Simulation summary

Formula & Space group & Theory & Result \\
\hline
Ru$_{2}$NiCuAl$_{2}$ & P4mm & PET-OMAD-S (machine-learned potential) & unit-cell volume (12 atoms) 149.5 Å³ \\
Ta$_{2}$Ti$_{2}$CN$_{3}$ & P3m1 & PBEsol & unit-cell volume 82.54 Å³; number of formula units Z 1 \\
Na$_{2}$SrCeS$_{4}$ & P2/m & r²SCAN & cell volume V 197.2 Å³; number of formula units Z 1 \\
ScBi$_{2}$AlO$_{6}$ & R3 & r²SCAN & cell volume (hexagonal axes) 392.3 Å³; number of formula units Z 3 \\
CdGe2As2Cl2 & P-3m1 & r2SCANh & cell volume (7 atoms) 181.9 Å³ \\
HfZrRh4 & F-43m & SevenNet-l3i5 (machine-learned potential) & conventional cell volume 400.5 Å³; number of formula units Z 4 \\
HoPt$_{3}$ & Pm$\bar{3}$m & PBE0 & conventional cell volume (Z = 1) 67.40 Å³ \\
Ag2AsSe3 & Imm2 & PET-OMAD-S (machine-learned potential) & unit cell volume 297.5 Å³; number of atoms in the cell 12 \\
Pr$_{2}$CuAg & P4/mmm & r²SCAN & conventional cell volume (4 atoms) 100.2 Å³ \\
WIr$_{3}$O$_{8}$ & P2/m & PBEsol & unit-cell volume (12 atoms) 129.8 Å³ \\
SrTaP$_{2}$Cl & Ima2 & PET-OMAD-S (machine-learned potential) & cell volume V 453.6 Å³; number of formula units Z 4; volume per atom 22.68 Å³ \\
fcc calcium metal & Fm$\bar{3}$m & MS2 & unit cell volume (4 atoms) 168.8 Å³; volume per atom 42.21 Å³ \\